First-principles data

Crystal & Symmetry & Method & Distance to the convex hull [meV per atom] & E_coh per atom [eV atom⁻¹] & Density of states at the Fermi level [per eV per atom] & Unrenormalised electronic heat capacity coefficient [mJ/(mol K²)] & Mass density [g/cm3] \\
\hline
Ba4P & Cm & r2SCAN+rVV10 & 38 & 3.09 & 0.58 & 6.80 & 3.95 \\